Computed values

Formula; Space group; Case; Functional; Remark; Result
CsLaZnSe3; Cmcm, No. 63; -; r2SCAN+rVV10; -; "average Cs Bader charge 0.81 e; average La Bader charge 1.85 e; average Zn Bader charge 0.72 e; average Se Bader charge -1.13 e"
NH4Gd(C2O4)2·H2O; P2/c, No. 13; -; r2SCAN+rVV10; -; "nearest-neighbour H–O distance 0.98 Å; nearest-neighbour N–H distance 1.03 Å; nearest-neighbour C–O distance 1.25 Å; nearest-neighbour Gd–O distance 2.34 Å"
Cd4SeS3; R3m, No. 160; -; r2SCAN+rVV10; -; "average Cd Bader charge 0.90 e; average Se Bader charge -0.81 e; average S Bader charge -0.93 e"
FeZn3; P63/mmc, No. 194; double counting: fixed, bands: r2scan, kelvin: 600; r2SCAN+DMFT at 600 K with a fixed double counting, paramagnetic, with an assumed rate for phonons; -; DMFT resistivity at 600 K 116 μΩ-cm
LiYbAlF6; P-31c, No. 163; -; GW (G₀W₀@HSE06); -; "Z_VBM 0.81; quasiparticle weight at the conduction band minimum 0.91"
CuPt-ordered GaAlAs2; -; mobile holes (h⁺); r2SCAN + spin-orbit coupling; -; "largest ratio of power factor to scattering time at room temperature with a thermopower of at least 100 μV/K in magnitude 7.5 ×10¹⁰ W/(m K² s); largest ratio of power factor to scattering time at 600 K with a thermopower of at least 100 μV/K in magnitude 32 ×10¹⁰ W/(m K² s)"
α-quartz silicon dioxide; P3221, No. 154; pair made of a B atom occupying a Si lattice site and a F interstitial defect (B_Si–F_i); DFT-r2SCAN; "B_Si–F_i(0) can rearrange into a lower defect; B_Si–F_i can rearrange into a lower defect"; (0/-) defect level above the top of the valence band 2.84 eV
BaV2O6·H2O; P212121, No. 19; -; r2SCAN, Reuss's bound at 300 K; -; K0 31 GPa
AuP2O6; C2/c, No. 15; -; DFT-HSE06; -; computed energy band gap 2.63 eV
MgHg2CdSe4; I-42m, No. 121; -; r2SCAN + spin-orbit coupling; The undoped crystal's own electrons and holes change the coefficient by 10 μV/K or more up to 10¹⁸ per cm³ at 600 K and up to 10¹⁹ at 900 K, and the second set's often at heavier doping and lower temperature too. Those values, of which some even have their sign reversed, hang on the gap, and on giving electrons and holes the same relaxation time. r2SCAN usually makes a gap too narrow. HSE06 gives these bands a gap of 1.03 eV; "intrinsic carrier concentration at 600 K 4.2e+16 cm⁻³; intrinsic carrier concentration at 900 K 5.9e+17 cm⁻³"
AgMg2AlSe4; I-42m, No. 121; -; r2SCAN+rVV10; -; ΔE(VB1–VB2) 0.12 eV
C4H8O8V; Aea2; -; r2SCAN+U+rVV10; -; "electron DOS mass mde 18 mₑ; Nc at room temperature 1.9e+21 cm⁻³; energy separation to the next conduction band of the same spin 0.00 eV; energy of the opposite-spin conduction band minimum above the CBM 0.71 eV; effective hole mass for density of states calculations 14 mₑ; effective density of states at the valence band edge at room temperature 1.3e+21 cm⁻³"
AlSnS2 (100); I4/mcm, No. 140; d_slab = 15.6 Å; v2-sregTM; doubtful; work function φ 4.42 eV
WMo4; C2/m; -; DFT-r2SCAN; -; "a 13.02 Å; unit cell dimension b 4.459 Å; lattice constant c 2.740 Å; theoretical density 11.97 g/cc; nearest-neighbor distance averaged over all atoms 2.732 Å; β (conventional cell) 98.03 deg"
Ag2WO4 (silver(I) tungstate); Pnnm, No. 58; -; r2SCAN with independent particles and HSE06's gap, at 589 nm; -; "birefringence at 589 nm (if below the direct band gap) 0.104; refractive index n at 589 nm (below the direct band gap) 2.26"
BaCdS2; Pnma, No. 62; -; r2SCAN+rVV10; -; "root-mean-square displacement of Ba along one axis at 298 K 0.104 Å; root-mean-square displacement of Cd along one axis at 298 K 0.161 Å; root-mean-square displacement of S along one axis at 298 K 0.111 Å"